{"formula": "Al2Mn", "sg": "C2/c", "xc": "DFT (r2SCAN)", "D(EF) [per eV per atom]": 0.34}
{"formula": "La4P3Se", "sg": "Cmmm", "xc": "r2SCAN+rVV10", "D(EF) [per eV per atom]": 0.25}
{"formula": "Pd4MgSc2La", "sg": "R-3m", "xc": "DFT (r2SCAN)", "D(EF) [per eV per atom]": 0.66}
{"formula": "Co3Fe", "sg": "P-1", "xc": "DFT (r2SCAN)", "D(EF) [per eV per atom]": 0.75}
{"formula": "Pt3Pd3Y2", "sg": "Pmmm", "xc": "DFT (r2SCAN)", "D(EF) [per eV per atom]": 0.53}
{"formula": "Pd3MnV", "sg": "C2/c", "xc": "DFT (r2SCAN)", "D(EF) [per eV per atom]": 0.59}
{"formula": "VMn2Tl3Se6", "sg": "C2/m", "xc": "DFT (r2SCAN)", "D(EF) [per eV per atom]": 0.37}
{"formula": "NbYB4", "sg": "Immm", "xc": "DFT (r2SCAN)", "D(EF) [per eV per atom]": 0.14}
{"formula": "Y3Fe6Al2", "sg": "Im-3m", "xc": "DFT (r2SCAN)", "D(EF) [per eV per atom]": 0.64}
{"formula": "InCuMgY", "sg": "F-43m", "xc": "DFT (r2SCAN)", "D(EF) [per eV per atom]": 0.32}
{"formula": "Y10Ge3As3", "sg": "P-62m", "xc": "DFT (r2SCAN)", "D(EF) [per eV per atom]": 0.57}
{"formula": "Ni4Mg2La3", "sg": "C2/m", "xc": "DFT (r2SCAN)", "D(EF) [per eV per atom]": 0.53}